First-principles data

Task: estimate the HSE06 result for rhombohedral Ba1 Cu3 Si1 (space group R3m, no. 160).
Answer: volume of the conventional unit cell (hexagonal axes) 299.1 Å³, number of atoms in the cell 15 and volume per atom 19.94 Å³

Task: estimate the GFN1-xTB (tight binding) result for In4SbAs2P (space group P-42m).
Answer: volume of the conventional unit cell 233.3 Å³ and number of formula units Z 1

Q: What does r2SCAN+rVV10 give for rhombohedral Ga1 I8 In4 Tl3 (space group R3̄m, no. 166)?
A: The volume of the conventional unit cell (hexagonal axes, 48 atoms) is 1946 Å³.

Q: What does rVV10 give for C12H32N2Se9 (space group C2)?
A: The volume of the conventional unit cell is 1403 Å³ and the number of atoms in the cell is 110.

Task: estimate the r2SCAN+rVV10 result for HBO2 (space group P212121).
Answer: volume of the conventional unit cell (16 atoms) 107.0 Å³ and volume per atom 6.690 Å³

Task: estimate the vdW-DF-cx result for CaCu5-type SrPt₅.
Answer: volume of the conventional unit cell 110.8 Å³, number of formula units Z 1 and volume per atom 18.47 Å³

Task: estimate the rev-vdW-DF2 result for trigonal Ag2 I1 Pb1 Sb1 (space group P3m1, no. 156).
Answer: volume of the conventional unit cell (Z = 1) 150.0 Å³ and volume per atom 29.99 Å³

Q: What does r2SCAN+rVV10 give for Li3B8N9 (space group Cm)?
A: The volume of the conventional unit cell is 351.2 Å³ and the number of formula units Z is 2.

Task: estimate the PET-OMat-S (machine-learned potential) result for monoclinic Ca2 N2 Ni1 (space group C2/m, no. 12).
Answer: volume of the conventional unit cell 307.6 Å³ and number of atoms in the cell 20

Task: estimate the GGA-PBEsol result for gamma-MnO₂ (space group C2/m, no. 12) (remark: not the ground state).
Answer: volume of the conventional unit cell 172.0 Å³ and number of formula units Z 6

Task: estimate the r2SCAN+U result for cubic F6 Mn1 Ti1 (space group Fm3̄m, no. 225).
Answer: volume of the conventional unit cell (32 atoms) 502.4 Å³ and volume per atom 15.70 Å³

Q: What does PET-OMat-S (machine-learned potential) give for scheelite CaWO₄?
A: The volume of the conventional unit cell (24 atoms) is 325.7 Å³ and the volume per atom is 13.57 Å³.

Task: estimate the r2SCANh result for rhombohedral Se3 Te3 (space group R3, no. 146).
Answer: volume of the conventional unit cell (hexagonal axes) 601.7 Å³ and number of formula units Z 3

Q: What does GGA-PBE give for orthorhombic B4 Er1 V1 (space group Cmmm, no. 65)?
A: The volume of the conventional unit cell is 236.6 Å³, the number of formula units Z is 4 and the volume per atom is 9.860 Å³.

Task: estimate the r2SCAN+rVV10 result for orthorhombic Bi1 Co3 Sn1 (space group Pnma, no. 62).
Answer: volume of the conventional unit cell (20 atoms) 317.8 Å³ and volume per atom 15.89 Å³

Task: estimate the r²SCAN result for rhombohedral Ga4 Hg1 P4 Se1 (space group R3m, no. 160).
Answer: volume of the conventional unit cell (hexagonal axes, 30 atoms) 650.4 Å³

Task: estimate the HSE06 result for orthorhombic Ca2 O4 V1 (space group Pbca, no. 61).
Answer: volume of the conventional unit cell (Z = 4) 338.2 Å³

Task: estimate the MACE-MPA-0 (machine-learned potential) result for trigonal Al1 B2 N2 P1 (space group P3m1, no. 156).
Answer: volume of the conventional unit cell 56.39 Å³ and number of atoms in the cell 6

Q: What does Stillinger-Weber (force field) give for ZnCd4HgS6 (space group Pm)?
A: The volume of the conventional unit cell (12 atoms) is 287.7 Å³ and the volume per atom is 23.98 Å³.

Task: estimate the LDA result for hexagonal C2 Ge1 Si1 (space group P6̄m2, no. 187).
Answer: volume of the conventional unit cell 57.72 Å³ and number of formula units Z 1

Q: What does GGA-PBE give for trigonal Ba1 Ca1 Mg1 O8 Sn2 Sr1 (space group P3m1, no. 156)?
A: The volume of the conventional unit cell is 217.9 Å³ and the number of atoms in the cell is 14.

Task: estimate the r2SCAN+U result for orthorhombic F17 Mn6 Rb5 (space group Cmmm, no. 65).
Answer: volume of the conventional unit cell 847.8 Å³ and number of formula units Z 2

Q: What does r²SCAN give for tetragonal Co4 Zn1 (space group I4/m, no. 87)?
A: The volume of the conventional unit cell is 112.5 Å³ and the number of atoms in the cell is 10.

Q: What does PET-MAD-S 1.6+D3(BJ) (machine-learned potential) give for CsPbI3 (space group P4/mbm)?
A: The volume of the conventional unit cell (10 atoms) is 480.4 Å³.

Q: What does r2SCAN+rVV10 give for Pr3TiSb5 (space group P63/mcm)?
A: The volume of the conventional unit cell (Z = 2) is 486.0 Å³.

Q: What does r²SCAN give for hexagonal Hf2 N1 Sc1 (space group P6₃/mmc, no. 194)?
A: The volume of the conventional unit cell (8 atoms) is 140.8 Å³ and the volume per atom is 17.59 Å³.

Q: What does HSE06 give for orthorhombic Hf1 Nb4 O8 (space group Cmce, no. 64)?
A: The volume of the conventional unit cell (Z = 4) is 631.8 Å³.

Q: What does GGA-PBEsol give for orthorhombic Rh1 Ru11 (space group Amm2, no. 38)?
A: The volume of the conventional unit cell is 319.9 Å³ and the number of formula units Z is 2.

Task: estimate the r²SCAN result for orthorhombic Cd2 Hg2 Mg1 Te5 (space group Imm2, no. 44).
Answer: volume of the conventional unit cell 701.2 Å³ and number of formula units Z 2

Task: estimate the r²SCAN result for Ti2Ta2Ru2Co3Ni3 (space group R3m).
Answer: volume of the conventional unit cell (hexagonal axes, Z = 3) 468.4 Å³

Task: estimate the r²SCAN result for MgZn2C3N6 (space group C2/m).
Answer: volume of the conventional unit cell (24 atoms) 256.3 Å³

Task: estimate the GGA-PBEsol result for AlIn3SbAs3 (space group R3m).
Answer: volume of the conventional unit cell (hexagonal axes) 679.6 Å³, number of formula units Z 3 and volume per atom 28.32 Å³